First-principles data

Compound; Symmetry; Functional; Result
chalcopyrite zinc silicon phosphide; I-42d; LDA; cell volume (16 atoms) 292.4 Å³
SrZnS2O8; P-3m1; r²SCAN+rVV10; "conventional cell volume 156.6 Å³; number of atoms in the cell 12; volume per atom 13.05 Å³"
Lu4N2O3; C2/m; r2SCAN; "cell volume V 260.8 Å³; number of atoms in the cell 18"
Ga9Sb8N; P1; r2SCAN; unit-cell volume (54 atoms) 1439 Å³
C15 Au2Pb; -; r2SCAN; cell volume V (24 atoms) 520.3 Å³
CdSnGeO5; C2/c; r2SCAN; "volume of the conventional unit cell (Z = 4) 407.7 Å³; volume per atom 12.74 Å³"
Li2CdSnS4; I-42m; PBEsol+D3(BJ); "unit cell volume 340.8 Å³; number of formula units Z 2"
ZrW2C; P63/mmc; r2SCAN; "unit-cell volume 119.9 Å³; number of formula units Z 2"
β-tungsten oxide (W10O29); -; vdW-DF3-opt2; conventional cell volume (78 atoms) 1087 Å³
CrMoBr6; Fdd2; r²SCAN+rVV10; "volume of the conventional unit cell 1878 Å³; number of atoms in the cell 64"
BaRuSbO6; P312; LDA; "unit cell volume 133.2 Å³; number of formula units Z 1"
Y3Ga2SnGe; Cm; PBEsol; cell volume V (14 atoms) 317.0 Å³
La3Cu2Br2; P-6m2; r2SCAN; volume of the conventional unit cell (7 atoms) 189.7 Å³
Bi2Te2S; C2/m; r²SCAN+D3(BJ); "volume of the conventional unit cell 318.3 Å³; number of formula units Z 2"
wurtzite lithium chloride; -; PBE; unit cell volume (4 atoms) 83.97 Å³
Tm6AuSiN2; Fm-3m; r2SCAN; "volume of the conventional unit cell 784.8 Å³; number of atoms in the cell 40"